Computed values

formula  symmetry  functional  remark  result
Al5NiW2  P4/mmm  r²SCAN  another spin order may be lower  total spin moment 0.65 μB per formula unit
FeCa2O3  Immm  HSE  not the ground state  net magnetic moment 0.00 μB per formula unit
LiMgCuSi  F-43m  GGA-PBE  -  magnetic moment 0.00 μB per formula unit
Ba5Si3  I4/mcm  GGA-PBE  -  total spin moment per formula unit 0.00 μB
Zr4Rb2O9  R3m  r²SCAN  -  net magnetic moment 0.00 μB/formula unit
NaNpTaO6  P-31c  r²SCAN  -  net magnetic moment 1.00 μB per formula unit
BaAgCrTe3  P21/m  GGA-PBEsol  other calculations of this phase find no net moment  net magnetic moment 3.0 μB per formula unit
PtVS3Te  P3m1  rVV10  another spin order may be lower  net magnetic moment 1.15 μB per formula unit
ReNaCl6  C2/m  r²SCAN+rVV10  -  magnetic moment 0.00 μB per formula unit
IrCo3  P3m1  GGA-PBEsol  another spin order may be lower  magnetic moment 4.96 μB/formula unit
FeV2Ti8  C2/m  r²SCAN  -  magnetic moment 0.75 μB per formula unit
CsCl-type LaAg  Pm-3m  r²SCAN  -  net moment per formula unit 0.00 μB
CoPd  Pmma  PBEsol+SOC  -  net moment 2.23 μB per formula unit
Ag3Bi4O12  Im-3  r²SCAN  -  net magnetic moment 0.00 μB/formula unit
Cr3FeS6  P31m  r²SCAN  the magnetic order is undecided  net moment 4.0 μB/formula unit
Cs3SbS4  Pnma  r²SCAN+rVV10  -  total magnetic moment 0.00 μB/formula unit
Nd2(CN2)3 (neodymium(III) carbodiimide)  C2/m  r²SCAN  4f moments left out  total magnetic moment 0.00 μB/formula unit
NiSbAsO4  Pmc21  r²SCAN+U  -  total magnetic moment per formula unit 0.00 μB
Mg14ZnSn  P-6m2  r²SCAN  -  net magnetic moment per formula unit 0.00 μB
FeCuRbF6  P1  r²SCAN+U  -  total spin moment per formula unit 0.00 μB
3R-NbS2  R3m  r²SCAN+rVV10  -  net magnetic moment 0.00 μB per formula unit
CoSc2Th  Pnma  r²SCAN+rVV10  -  net moment 0.00 μB/formula unit
Al3LiON3H  C2/m  r²SCAN  -  net moment 0.00 μB per formula unit
PdNiTi2  Pmmn  r²SCAN  -  net moment 0.65 μB per formula unit
Cr2P2O7  C2/m  PBEsol+SOC  other calculations of this phase find no net moment  magnetic moment 8.00 μB/formula unit
HfBeTe  P-3m1  r²SCAN+rVV10  -  magnetic moment per formula unit 0.00 μB
AlCuFe  P4/nmm  r²SCAN  -  total magnetic moment 2.30 μB/formula unit
BaNdO4B  R32  r²SCAN  4f moments left out  total magnetic moment 0.00 μB per formula unit
SnNbTi  P63/mmc  r²SCAN  -  total magnetic moment 0.00 μB/formula unit
Tl3Mg5Tm  Fmm2  r²SCAN  4f moments left out  magnetic moment per formula unit 0.00 μB
chalcopyrite zinc tin diphosphide  -  HSE  -  magnetic moment 0.00 μB/formula unit
orthorhombic SrPbO3  Pnma  HSE  -  net magnetic moment 0.00 μB per formula unit